DFT results

We ran r2SCAN on the 119Sn Mössbauer spectrum of NaInSnF6 (P42nm) and found that its isomeric shift of Sn referred to CaSnO$_3$ or SnO$_2$ is 4.30 mm/s, its quadrupole splitting ΔE$_Q$ of Sn is -0.51 mm/s, its principal component of the electric field gradient at the tin site is 5.53 ×10²¹ V/m² and its η$_Q$(Sn) is 0.89.
We ran r2SCAN on Sn-119 Moessbauer spectrometry of SrLa$_2$SnN$_4$ (Cmcm) and found that its isomeric shift of Sn referred to CaSnO$_3$ or SnO$_2$ is 1.10 mm/s, its quadrupole splitting ΔE$_Q$ of Sn is 1.06 mm/s, its principal component of the electric field gradient at the tin site is -12.5 ×10²¹ V/m² and its η$_Q$(Sn) is 0.34.